DFT-LDA run on BaPdGe3 (barium palladium germanide) (#107) finished: volume of the conventional unit cell (10 atoms) = 206.3 Å³
r2SCAN meta-GGA run on Ca-Pd-Al compound CaPd2Al5 (#71) finished: volume of the conventional unit cell = 290.7 Å³, number of atoms in the cell = 16
r2SCAN meta-GGA run on YMgO(BO3) (#62) finished: volume of the conventional unit cell = 321.2 Å³, number of atoms in the cell = 28
r2SCAN meta-GGA run on Sc-Hf-Zn compound ScHfZn4 (#123) finished: volume of the conventional unit cell = 99.37 Å³, number of atoms in the cell = 6, volume per atom = 16.56 Å³
r2SCAN meta-GGA run on Ru-Pt-Au-Al compound RuPt2AuAl2 (#115) finished: volume of the conventional unit cell = 105.1 Å³, number of formula units Z = 1, volume per atom = 17.51 Å³
r²SCAN+U+rVV10 run on VWCl6 (vanadium tungsten chloride) (#162) finished: volume of the conventional unit cell (32 atoms) = 788.2 Å³
rigid-ion Morse (force field) run on MgAl2SnO6 (magnesium aluminum tin oxide) (#146) finished: volume of the conventional unit cell (hexagonal axes, 30 atoms) = 292.9 Å³, volume per atom = 9.762 Å³
r²SCAN+rVV10 run on Cs2Cd3I8 (Cm) finished: volume of the conventional unit cell (26 atoms) = 1170 Å³, volume per atom = 45.00 Å³
r²SCAN+rVV10 run on YHfN2 (yttrium hafnium nitride) (#166) finished: volume of the conventional unit cell (hexagonal axes, 12 atoms) = 153.5 Å³
DFT (PBEsol) run on Rb2H2Te (#15) finished: volume of the conventional unit cell = 596.1 Å³, number of atoms in the cell = 20
r²SCAN+rVV10 run on Zr2PdAg3Al2 (P3m1) finished: volume of the conventional unit cell = 143.9 Å³, number of atoms in the cell = 8
PET-OMat-S (machine-learned potential) run on Mn-Pd compound MnPd (#166) (remark: not the ground state) finished: volume of the conventional unit cell (hexagonal axes) = 90.88 Å³, number of formula units Z = 3
rigid-ion Morse (force field) run on ordered Mg0.5Zn0.5Sc2O4 (#216) finished: volume of the conventional unit cell (56 atoms) = 667.8 Å³, volume per atom = 11.93 Å³
HSE06+D3 run on β-As2Te3 finished: volume of the conventional unit cell (hexagonal axes) = 388.8 Å³, number of atoms in the cell = 15
HSE06 hybrid DFT run on MgCdGe (magnesium cadmium germanide) (#216) finished: volume of the conventional unit cell (12 atoms) = 266.9 Å³
DFT (PBE) run on fluorite-type PtAl2 finished: volume of the conventional unit cell (12 atoms) = 210.0 Å³